Calculated properties

- Cu₃AsS₄ [P4̄3m, #215], Bi substituting for As (Bi(As)), 1 in every 4 substituted: MN12-L D(E) averaged from about 0.4 eV below to about 0.4 eV above EF 0.410 states/eV per atom
- Np₂In₃YTe₆ [C2/m, #12]: r2SCAN+rVV10 first-neighbor distance r(Y–Te) 3.09 angstrom, first-neighbor distance r(Np–Te) 3.15 angstrom, first-neighbor distance r(In–Te) 3.37 angstrom
- Zn₃MgSr₂Ge₄ [P4̄m2, #115]: r²SCAN Sr-site Vzz 2.28 ×10²¹ V/m², quadrupole asymmetry parameter for strontium 0.37, Sr NQCC (absolute value) 16.8 MHz, highest-frequency Sr NQR line 2.77 MHz, Mg-site Vzz -0.77 ×10²¹ V/m², quadrupole asymmetry parameter for magnesium 0.00
- IrAgF₇ [Pnma, #62]: r²SCAN ∂Eg/∂p 68.5 meV/GPa, calculated volume deformation potential of the band gap aV -1.24 eV, calculated V(∂Eg^dir/∂V) -1.03 eV, logarithmic volume derivative of the magnetic moment -0.15, B 18.1 GPa
- C₁₂H₁₈O₂ [P1̄, #2]: r2SCAN + SOC valence-band spin splitting 0.00 meV, α (VB spin splitting) 0.00 eV Å, conduction-band spin splitting Δc 0.00 meV, spin-splitting parameter α of the conduction band 0.00 eV Å
- ZnAgRbTe₂ [Cmme, #67]: r2SCAN+rVV10 energy above hull (E_hull) 57 meV per atom, cohesive energy 2.75 eV per atom, density 5.25 g cm⁻³, DFT+SOC formation energy -0.607 eV per atom
- K4PdPu3O12 [Im-3m]: r2SCAN+U magnitude of the Pd spin magnetic moment with spin-orbit coupling 1.05 Bohr magnetons, magnitude of the Pu spin magnetic moment with spin-orbit coupling 2.02 Bohr magnetons, net spin moment with SOC 7.66 μB per formula unit
- BeZnS₂ [Pna2₁, #33]: r²SCAN (remark: signs depend on the cell's orientation) piezoelectric coefficient d15 1.1 pC/N, piezoelectric coefficient d24 0.8 pC/N, piezoelectric coefficient d31 0.3 pC/N, piezoelectric coefficient d32 0.3 pC/N, piezoelectric coefficient d33 -0.1 pC/N
- FeNdO₃ [Pnma, #62]: revPBE+D3 (remark: 4f moments left out) m_spin(Fe) 3.57 Bohr magnetons [measured: ordered moment = 4.6 μB (orthorhombic perovskite, for Fe, neutron diffraction)]
- Y4SeS3 [Pm-3m]: r²SCAN Se-site Vzz 0.00 ×10²¹ V/m², S-site Vzz 0.06 ×10²¹ V/m², quadrupole asymmetry parameter for sulfur 0.00, S NQCC (absolute value) 0.099 MHz, highest-frequency S NQR line 0.049 MHz
- RbLiBr2 [Immm]: r2SCAN+SOC formation enthalpy -1.95 eV per atom
- PbMgNa₂(001) surface [P4/nmm, #129]: r²SCAN surface energy σ 0.47 J m-2
- MnTiB₄ [P6/mmm, #191]: r²SCAN Mn NQCC (absolute value) 17.0 MHz, highest-frequency Mn NQR line 5.11 MHz, B-site Vzz 0.71 ×10²¹ V/m², quadrupole asymmetry parameter for boron 0.00, B NQCC (absolute value) 0.694 MHz, highest-frequency B NQR line 0.347 MHz
- NbTi₃B₄ [Pm, #6]: r²SCAN Nb-site Vzz 5.34 ×10²¹ V/m², quadrupole asymmetry parameter for niobium 0.51, Nb NQCC (absolute value) 41.3 MHz, highest-frequency Nb NQR line 6.74 MHz
- Au₄PdSr [P6̄m2, #187]: vdW-DF-cx formation enthalpy -0.47 eV per atom
- w-AlN, Ti-Be pair (Ti(Al)–Be(Al)): r²SCAN binding energy (> 0 is attractive) for Be(Al)⁰ + Ti(Al)⁺¹ ⇌ (Be(Al)–Ti(Al))⁺¹ 0.09 eV, binding energy (> 0 is attractive) for Be(Al)⁻¹ + Ti(Al)⁺¹ ⇌ (Be(Al)–Ti(Al))⁰ 0.69 eV, binding energy (> 0 is attractive) for Be(Al)⁻¹ + Ti(Al)⁰ ⇌ (Be(Al)–Ti(Al))⁻¹ 0.20 eV, binding energy (> 0 is attractive) for Be(Al)⁻¹ + Ti(Al)⁻¹ ⇌ (Be(Al)–Ti(Al))⁻² -0.42 eV